{"formula": "Ge2H6Cl5SeTa", "sg": "Cmc21", "xc": "r2SCAN+D3(BJ)", "unit cell volume (60 atoms) [Å³]": 1201}
{"formula": "SnZn", "sg": "Pm-3m", "xc": "r²SCAN", "unit cell volume [Å³]": 42.67, "number of atoms in the cell": 2}
{"formula": "Ru2Ba3O8", "sg": "R-3m", "xc": "r²SCAN", "unit cell volume (hexagonal axes) [Å³]": 645.4, "number of formula units Z": 3, "volume per atom [Å³]": 16.55}
{"formula": "K2CuMgCl5", "sg": "Cmc21", "xc": "r2SCAN+rVV10", "unit cell volume [Å³]": 855.4, "number of atoms in the cell": 36}
{"formula": "melilite-type Be2Y2SiO7", "xc": "r²SCAN", "unit cell volume [Å³]": 252.2, "number of formula units Z": 2}
{"formula": "InSn", "sg": "C2/m", "xc": "PET-OMAD-S (machine-learned potential)", "remark": "doubtful", "unit cell volume (4 atoms) [Å³]": 103.8}
{"formula": "Sn2CdCa4", "sg": "R-3m", "xc": "PET-MAD-S 1.6 (machine-learned potential)", "unit cell volume (hexagonal axes) [Å³]": 655.3, "number of formula units Z": 3, "volume per atom [Å³]": 31.20}
{"formula": "HfV3O6", "sg": "R-3", "xc": "PET-MAD-S 1.6 (machine-learned potential)", "unit cell volume (hexagonal axes) [Å³]": 724.3, "number of formula units Z": 6, "volume per atom [Å³]": 12.07}
{"formula": "ZrHfLi2O2N2", "sg": "P4/mmm", "xc": "r²SCAN", "unit cell volume [Å³]": 83.12, "number of formula units Z": 1, "volume per atom [Å³]": 10.39}
{"formula": "B19 AuTi martensite", "xc": "EAM (force field)", "unit cell volume (Z = 2) [Å³]": 71.68}
{"formula": "BiSbSeTe2", "sg": "R3m", "xc": "PBE+D3(BJ)", "unit cell volume (hexagonal axes, Z = 3) [Å³]": 460.3}
{"formula": "Bi2Sr2O2S3", "sg": "C2/m", "xc": "r²SCAN", "unit cell volume (18 atoms) [Å³]": 411.7, "volume per atom [Å³]": 22.87}
{"formula": "D022 niobium trialuminide", "xc": "rev-vdW-DF2", "unit cell volume [Å³]": 128.2, "number of formula units Z": 2}
{"formula": "ordered InGa0.5Al0.5Se3", "sg": "P-6m2", "xc": "PET-OMAD-S (machine-learned potential)", "unit cell volume [Å³]": 243.1, "number of atoms in the cell": 10, "volume per atom [Å³]": 24.31}
{"formula": "AlFeRuTi", "sg": "F-43m", "xc": "SCAN+rVV10", "unit cell volume (16 atoms) [Å³]": 207.5}
{"formula": "Zn2HgMg3S6", "sg": "Cm", "xc": "PET-OMAD-S (machine-learned potential)", "unit cell volume [Å³]": 523.6, "number of atoms in the cell": 24}